Formula & Space group & Functional & Remark & Result \\
\hline
SrSc$_2$SiO$_6$ & C2 & r²SCAN & - & density 3.80 g/cm^3; E$_{compound}$ − E$_{competing}$ phases 70 meV/atom; cohesive energy of the solid 6.65 eV atom⁻¹ \\
La$_3$BiO$_6$ & Ia$\bar{3}$ & r²SCAN & - & density 6.62 g/cm^3; E$_{compound}$ − E$_{competing}$ phases 51 meV/atom; cohesive energy of the solid 6.17 eV atom⁻¹ \\
Cs3RbGa4H4 & Pm & r²SCAN & - & density 3.047 g/cm^3; cell parameter a 8.010 angstrom; length of lattice vector b 4.639 angstrom; angle between the a and c axes of the conventional cell 103.6 deg; average distance from the Cs site to its first coordination shell 3.478 angstrom \\
ZrTa$_5$C$_5$ & C2/m & r²SCAN & - & density 13.03 g/cm^3; E$_{compound}$ − E$_{competing}$ phases 41 meV/atom; cohesive energy of the solid 8.30 eV atom⁻¹; density of states at the Fermi level 0.29 per eV per atom \\
Ba$_{16}$O$_{15}$Cl & Im$\bar{3}$m & r²SCAN0 & - & density 5.94 g/cm^3; E$_{compound}$ − E$_{competing}$ phases 43 meV/atom \\
amorphous Zn80Al15In5 oxide & - & r²SCAN+rVV10 & a learned potential made the glass & density 5.22 g/cm^3 \\
Zn3CuSe4 & P-43m & PBEsol & - & density 5.497 g/cm^3; mean NN distance 2.394 angstrom; cell parameter a 5.581 angstrom; average Se-site bond length (4 nearest neighbors) 2.417 angstrom \\
Cu$_2$MgO$_3$ & Cmmm & r²SCAN+U & - & density 5.32 g/cm^3; E$_{compound}$ − E$_{competing}$ phases 251 meV/atom \\